DFT results

- Ba5Bi2OSe (space group P4/mmm): r²SCAN+rVV10 splitting of the top two valence bands 0.00 eV
- Al2GeO6Sr (space group C2/c): r2SCAN C11 59.7 GPa, C12 40.5 GPa, C13 60.0 GPa, C22 68.2 GPa, C23 39.5 GPa, C33 199 GPa
- Pmn21 Cu2MgSiS4(010) on P-4m2 CdZnTe2(100) [zincblende (110)]: r²SCAN+rVV10 with HSE06 band edges barrier height for holes going from Cu2MgSiS4 to CdZnTe2 -0.68 eV, barrier height for electrons going from CdZnTe2 to Cu2MgSiS4 0.90 eV
- K3AsBr6 (space group P21/c): r2SCAN r2SCAN band gap without spin-orbit coupling 3.33 eV
- LaMgPd4 (space group F-43m): r2SCAN principal EFG component Vzz at the La site 0.00 ×10²¹ V/m², principal EFG component Vzz at the Mg site 0.00 ×10²¹ V/m², principal EFG component Vzz at the Pd site -8.64 ×10²¹ V/m², palladium electric field gradient (EFG) asymmetry parameter 0.00, size of the Pd NMR quadrupolar coupling CQ 138 MHz, highest NQR transition frequency for Pd 41.4 MHz
- Hf3Sn (space group P63/mmc): r2SCAN real part of the dielectric function at 633 nm -1.8, ε″(633 nm) 19
- Ce2EuF4S2 (space group I4/mmm): r2SCAN ħω_p 0.78 eV, Fermi velocity vF (rms) 0.71 ×10⁵ m/s, bulk resistivity × electron mean free path 109 ×10⁻¹⁶ Ω m², minimum plasma energy ħω_p 0.21 eV, plasma frequency along the direction where it is highest 0.94 eV, ρλ along the most favorable axis 75.9 ×10⁻¹⁶ Ω m²
- MnGa2WO8 (space group Cmmm), at 600 K: r²SCAN+U single-grain lattice thermal conductivity κl (a axis, 100 nm grain) 3.8 W m⁻¹ K⁻¹, b-axis lattice thermal conductivity of a single 100 nm grain 2.1 W m⁻¹ K⁻¹, lattice contribution to the thermal conductivity along c within one grain of size 100 nm 4.2 W m⁻¹ K⁻¹
- S2Sb (space group C2/m), -0.5% biaxial strain parallel to (001): SCAN+rVV10 cell volume per atom 23 Å^3/atom
- Ba5FSb3 (space group I4/mcm), 300 K: r²SCAN+rVV10 lattice contribution to the thermal conductivity parallel to a 0.51 W m⁻¹ K⁻¹, phonon thermal conductivity along b 0.51 W m⁻¹ K⁻¹, lattice thermal conductivity along the c axis 0.45 W m⁻¹ K⁻¹
- GdOF (gadolinium oxyfluoride) (space group P4/nmm): r2SCAN cell volume per atom 14 Å^3/atom
- CsBeI3 (space group C2/m): r²SCAN+rVV10 distance to the convex hull 0.0 meV per atom, cohesive energy 2.95 eV/atom, density 4.39 g/cc, energy of formation including the spin-orbit interaction -1.130 eV/atom
- La4Zr3O12 (space group P-1): r2SCAN average Bader charge of La 2.14 e, average Bader charge of Zr 2.65 e, average Bader charge of O -1.37 e
- As2BiTeY4 (space group P2/m): r²SCAN+rVV10 real part of the dielectric function at 633 nm 8.7, ε″(633 nm) 7.9
- Sr3BiAs (space group Pmmn), at 300 K: r²SCAN+rVV10 single-grain lattice thermal conductivity κl (a axis, 100 nm grain) 0.66 W m⁻¹ K⁻¹, b-axis lattice thermal conductivity of a single 100 nm grain 0.60 W m⁻¹ K⁻¹, lattice contribution to the thermal conductivity along c within one grain of size 100 nm 0.43 W m⁻¹ K⁻¹
- BaCu2Al3 (space group Cmcm): r2SCAN per-atom electron population of the occupied Ba(5p) states 5.9, EF-referenced center of mass of the occupied Ba 5p partial DOS -13.81 eV, per-atom electron population of the occupied Cu(3d) states 9.7, EF-referenced center of mass of the occupied Cu 3d partial DOS -3.72 eV, per-atom electron population of the occupied Al(3p) states 2.7, EF-referenced center of mass of the occupied Al 3p partial DOS -3.01 eV
- Rb3Y2ThS6 (space group C2/m): r²SCAN+rVV10 wavelength of the dip in reflectivity 710 nm, minimum reflectance of the dip 7 %
- HfCoPtZn (space group F-43m): r²SCAN+SOC magnetocrystalline anisotropy constant -4.10 MJ/m³, magnetocrystalline anisotropy energy -1.5 meV per magnetic atom
- Al3InPt4Sr2 (space group P-4m2): r2SCAN size of the In NMR quadrupolar coupling CQ 25.6 MHz, highest NQR transition frequency for In 4.27 MHz
- α-zirconium diiodide, Te-on-I substitution, 2e site at (0.95, 0.25, 0.65), most favorable growth conditions for the defect: r²SCAN+rVV10 with HSE06 band edges defect formation energy at the valence band maximum (q = 0) 0.44 eV, defect formation energy at the valence band maximum (q = -1) 0.92 eV
- BeHg3Te4 (space group I-42m), (101) facet: r²SCAN+rVV10 surface energy 0.4 J/m²
- GaTaO4 (gallium tantalate) (space group P1): SevenNet-l3i5 (machine-learned potential) cell volume per atom 11 Å^3/atom
- As3Ca2CuZn2 (space group P63/mmc): HSE06 calculated min. direct gap 0.83 eV, calculated band-gap energy (incl. SOC) 0.78 eV
- Zr65Ni19Ir9W7 glass: r2SCAN (remark: a learned potential made the glass) density 8.639 g/cc, mean coordination number ⟨r⟩ 12.403, average bond length d_avg 3.024 Å, energy of formation from the elements -0.223 eV/atom